Simulation summary

Al3P2N [P3m1] was studied in PET-OMAD-S (machine-learned potential), where its S(298.15 K) equals 119.52 J/(mol K). Within PET-OMAD-S (machine-learned potential), ZrTiN2 [P4/mmm] is found to have an orientation-averaged linear thermal expansion coefficient αL(300 K) of 8.168 ppm/°C, an average Grüneisen parameter at 300 K of 2.099, a constant-pressure heat capacity at 300 K of 78.00 J/(mol K) and a S(298.15 K) of 71.28 J/(mol K). Within a learned potential, harmonic, at constant volume, on a structure that the potential relaxed and DFT didn't, ZrTa4H5 [P2/m] (element: H) is found to have a harmonic heat capacity at 298 K by a learned potential of 128 J/(mol K). MgZn3Se4 [No. 215] was studied in PET-OMAD-S (machine-learned potential), where its orientation-averaged linear thermal expansion coefficient αL(300 K) equals 6.436 ppm/°C, its average Grüneisen parameter at 300 K equals 0.662, its constant-pressure heat capacity at 300 K equals 188.64 J/(mol K) and its S(298.15 K) equals 286.08 J/(mol K).